Computed values

Compound, Space group, Case, measured, Functional, Remark, Result
melt-quenched amorphous Si0.85Al0.15O1.925, -, -, -, r2SCAN meta-GGA, a learned potential made the glass, total dielectric constant (electronic + ionic) 4.195
Ni2TiO4, "Cmmm, no. 65", -, -, r2SCAN meta-GGA, -, total magnetic moment per atom 0.0 μB per atom
"P-4m2 AlInP2(112) [zincblende (110)] on Pm-3m BaSnO3(110), fit 3", -, -, -, r2SCAN+rVV10, -, interface separation energy 1.61 J m-2; shortest film–substrate distance 1.80 angstrom; interface dipole (ID) 1.20 eV
InAlAs (In fraction 0.5)/InGaAs (In fraction 0.5625) heterojunction (substrate: InP(001)), -, -, -, HSE06 + SOC, -, band offset CBM(In0.5625Ga0.4375As) − CBM(In0.5Al0.5As) -0.533 eV; band offset VBM(In0.5Al0.5As) − VBM(In0.5625Ga0.4375As) -0.296 eV; theoretical band gap E_g of In0.5Al0.5As 1.43 eV; theoretical band gap E_g of In0.5625Ga0.4375As 0.601 eV
RbCu2Br3, Cmcm, -, -, r2SCAN+rVV10, -, ΔH_f -0.9 eV atom⁻¹
CaB2O4, "P63, no. 173", -, "CaB2O4 (II, Pccn): density 2.885 g/cm³ (high-pressure form made at 12-15 kbar)", r2SCAN meta-GGA, -, convex hull distance ΔE_hull 29 meV per atom; cohesive energy 6.60 eV atom⁻¹; calculated density 3.34 g/cm3
Ca2Pd3ZnAl4, P-4m2, -, -, r2SCAN meta-GGA, -, mean Bader basin volume V_Bader of Ca 14.1 Å3; mean Bader basin volume V_Bader of Pd 32.0 Å3; mean Bader basin volume V_Bader of Zn 21.9 Å3; mean Bader basin volume V_Bader of Al 11.0 Å3
NbV3Rh12, "Im-3m, no. 229", -, -, DFT (PBEsol), -, ΔH_f -0.4 eV atom⁻¹
Mg3InGa, "P21/m, no. 11", -, -, r2SCAN meta-GGA, -, imaginary part of the interband dielectric function at 3 eV 5.9; imaginary part of the interband dielectric function at 5 eV 1.1
CdY2Ag, "P4/mmm, no. 123", under biaxial strain of -1.2% in the (001) plane, -, HISS, -, lowest ω_opt(Γ) (< 0 if imaginary) 74.73 cm⁻¹
alpha-SrSi2, -, -, -, DFT (PBEsol), -, arithmetic mean of the Voigt and Reuss shear moduli 32.01 GPa; VRH-averaged elastic modulus E 82.15 GPa; elastic stiffness coefficient c11 86.67 GPa; elastic stiffness coefficient c12 51.42 GPa; elastic stiffness coefficient c44 47.70 GPa; maximum phonon frequency at Γ (simulation cell) 419.6 cm⁻¹
La3Ag3Ga8, "Immm, no. 71", -, -, r2SCAN meta-GGA, -, imaginary part of the interband dielectric function at 3 eV 18; imaginary part of the interband dielectric function at 5 eV 6.4
Au5Zn2(100) surface, "C2/c, no. 15", 12.7-Å-thick slab, -, r2SCAN meta-GGA, -, average DOS within approximately ±0.2 eV of the Fermi level 0.323 states/eV per atom
COS, "R3m, no. 160", -, -, optPBE-vdW, -, volume 22 A^3/atom
Re2CoAl3, P4/mmm, -, -, DFT (PBEsol), -, lowest ω_opt(Γ) (< 0 if imaginary) 114.6 cm⁻¹
NiGeO4, P2/m, no spin, -, r2SCAN meta-GGA, -, calculated density 6.04 g/cm3; cohesive energy 4.59 eV atom⁻¹
C10H12MnN2O8S2, "P21/c, no. 14", -, -, r2SCAN+rVV10, -, modulus of rigidity (G) 11.5 GPa; Young's modulus E 30.3 GPa; Poisson coefficient 0.31; calculated density 1.97 g/cm3; inverse volume compressibility 20.1 GPa; A_U 2.9
Al10Ge2O19, "Cmc21, no. 36", "neutral O monovacancy, 4a site (0, 0.1, 0.76), O-rich conditions", -, r2SCAN meta-GGA, -, energy of formation with atoms fixed at their unrelaxed positions 4.65 eV; ΔM_net 0.0 μ_B
Sb2H8IBr, P4mm, -, -, DFT-LDA, doubtful: it includes the strain energy of another functional's geometry, enthalpy of mixing ΔH_mix from the P4/nmm end members SbH4Br and SbH4I 6.589 meV per atom
Ho2CdGe2, "P4/mbm, no. 127", -, -, r2SCAN meta-GGA, -, closest Ge–Ge contact distance 2.49 angstrom; minimum Cd–Ge interatomic distance 2.88 angstrom; minimum Ho–Ge interatomic distance 2.92 angstrom
Tl2SiTe3, P21/c, "temperature: 600, bands: hse06, carriers: electrons, doping: 19", -, "strained cells' levels (r2SCAN, without spin-orbit coupling)", -, electron deformation potential 0.4 eV
CaMgPd, P-62m, -, -, r2SCAN meta-GGA, -, imaginary part of the interband dielectric function at 3 eV 5.9; imaginary part of the interband dielectric function at 5 eV 2.5
Sr2Ag2F7, C2/m, -, -, r2SCAN + SOC, -, Ag orbital magnetic moment (spin quantization axis along [1 0 −0.48]) 0.012 μ_B; Ag orbital magnetic moment (spin quantization axis along b) 0.076 μ_B
Ba2AgZn2, "Amm2, no. 38", -, -, r2SCAN meta-GGA, "metallic, and in good metals electrons carry most of the heat", B/G 2.01; longitudinal elastic wave velocity (v_l) 2.71 km s⁻¹; S-wave velocity V_S 1.48 km s⁻¹; mean acoustic wave velocity 1.66 km s⁻¹; θ_D 157 K; minimal lattice thermal conductivity (k_min) 0.32 W/m-K
La2HfZrGe2, "Immm, no. 71", -, -, HSE06 hybrid DFT, -, ΔH_f -0.7 eV atom⁻¹
RbY(SeO4)2, P-3m1, -, -, r2SCAN shifted to the HSE06 gap, -, optical absorption edge at 1 μm⁻¹ (direct transitions only) 6.67 eV; theoretical absorption onset relative to the band gap 0.59 eV; optical absorption edge at 10 μm⁻¹ (direct transitions only) 7.17 eV; optical absorption coefficient for vertical transitions at a wavelength of 589 nm 0.00 per μm; η_max of an ideal 0.5 μm thick solar cell (direct transitions only) 0.0 %
LiCa2BiSe4, "P2/m, no. 10", -, -, r2SCAN+rVV10 shifted to the HSE06 gap, -, long-wavelength refractive index 2.75; ε_∞ 7.56; refractive index at 589 nm 3.07; optical anisotropy Δn in the long-wavelength limit 0.103; birefringence Δn at 589 nm 0.166; optical absorption edge at 1 μm⁻¹ (direct transitions only) 2.41 eV
La2Au2Sb, P4/mbm, -, -, r2SCAN+rVV10, -, absorption cross section per unit volume of a small sphere in water from 400 to 700 nm 17 μm²/μm³; absorption cross section per unit volume of a small sphere in water from 700 to 1350 nm 5.5 μm²/μm³
Sc3Co2In3, "P-62m, no. 189", -, -, r2SCAN meta-GGA, -, electron occupation of the 3d subshell per scandium atom 1.9; centre of gravity of the occupied Sc 3d states with respect to the Fermi energy -1.72 eV; electron occupation of the 3d subshell per cobalt atom 7.9; centre of gravity of the occupied Co 3d states with respect to the Fermi energy -1.92 eV; electron occupation of the 5s subshell per indium atom 1.2; centre of gravity of the occupied In 5s states with respect to the Fermi energy -5.94 eV
Bi2In4S9, "P-3c1, no. 165", "substitutional Sn on the In site, 4d site at (1/3, 2/3, 0.02)", -, r2SCAN with HSE06 band edges, -, N_unpaired (q = +1) 0.00; N_unpaired (q = 0) 1; N_unpaired (q = -1) 0.00
Ga3GeSbAs2, "Imm2, no. 44", "wavelength: 850, thickness: 800, diameter: 10, bias: 2.8, gap: HSE06, bands: hse06", -, "a photodiode's simulation (drift-diffusion, with HSE06's gap and carriers and r2SCAN+rVV10's spectrum)", -, photodiode f_3dB 109.24 GHz; QE (λ = 850 nm) 94 %; η × f_3dB 103.01 GHz; saturation current density J_sat 41179.8 A/cm²
(VO)2(SeO3)2·5H2O, "C2/c, no. 15", -, -, HSE06 hybrid DFT, -, highest V on-site moment magnitude within atom-centered spheres 0.72 μ_B